{"compound": "LiIn3Mn4Sn4", "space_group": "I4mm, no. 107", "method": "r²SCAN", "unit cell volume [Å³]": 519.9, "number of atoms in the cell": 24}
{"compound": "Ge3Te2O12", "space_group": "R-3", "method": "r²SCAN", "unit cell volume (hexagonal axes) [Å³]": 1431, "number of formula units Z": 6}
{"compound": "LuSc2Se6", "space_group": "P-3m1", "method": "r2SCAN+rVV10", "unit cell volume (Z = 1) [Å³]": 233.5, "volume per atom [Å³]": 25.95}
{"compound": "TaRhAs", "space_group": "Pnma, no. 62", "method": "r²SCAN", "unit cell volume (Z = 4) [Å³]": 183.7, "volume per atom [Å³]": 15.31}
{"compound": "YSc2N3", "space_group": "Immm, no. 71", "method": "PET-OMat-S (machine-learned potential)", "unit cell volume (12 atoms) [Å³]": 151.5}
{"compound": "AlInGa2Sb4", "space_group": "Pm, no. 6", "method": "GGA-PBE", "remark": "doubtful: the k-mesh, or the interpolation on it, may be too coarse", "unit cell volume [Å³]": 253.0, "number of formula units Z": 1}
{"compound": "CsTl2Br3", "space_group": "P-3m1", "method": "r2SCAN+rVV10", "unit cell volume (6 atoms) [Å³]": 202.2}
{"compound": "Mg2SnTiO6", "space_group": "P4mm, no. 99", "method": "GGA-PBE", "unit cell volume (10 atoms) [Å³]": 136.8}
{"compound": "Ag", "method": "MACE-MPA-0 (machine-learned potential)", "unit cell volume [Å³]": 72.06, "number of atoms in the cell": 4}
{"compound": "TcSiP", "space_group": "Cmc2_1, no. 36", "method": "r²SCAN", "unit cell volume [Å³]": 171.7, "number of atoms in the cell": 12}
{"compound": "Al5As4Bi", "space_group": "I-4, no. 82", "method": "GFN1-xTB (tight binding)", "unit cell volume (Z = 2) [Å³]": 489.9}
{"compound": "ZnTe", "space_group": "F-43m", "method": "GGA-PBE", "unit cell volume (8 atoms) [Å³]": 236.4}